Simulation summary

Task: estimate the PBEsol result for Ni$_4$TiAl$_3$ (Im$\bar{3}$m, cubic) (in the Ni$_4$Al$_3$Sn lattice).
Answer: largest single-site spin moment (m$_{max}$) 0.000 Bohr magnetons, Poisson's ratio ν$_H$ in the Hill approximation 0.294, longitudinal sound velocity v$_l$ (polycrystalline) 6.276 km/s, S-wave velocity of the polycrystalline material 3.389 km/s and Θ$_D$ (elastic) 483.5 K

Task: estimate the r²SCAN+rVV10 result for CaAuBi (P63mc).
Answer: crystal density 9.62 g/cm3, E$_{hull}$ (compound itself excluded from the hull) 38 meV atom⁻¹, cohesive energy of the solid 3.61 eV atom⁻¹ and N(E$_F$) 0.05 per eV per atom

Q: What does r²SCAN+rVV10 give for ZrNiIn (P$\bar{6}$2m, hexagonal)?
A: The cell volume per atom is 17.5 Å3/atom.

Task: estimate the PET-OMAD-S (machine-learned potential) result for Sr$_2$NI (R$\bar{3}$m, rhombohedral) (remark: without LO-TO splitting).
Answer: maximum zone-center phonon frequency (no LO-TO splitting) 317 1/cm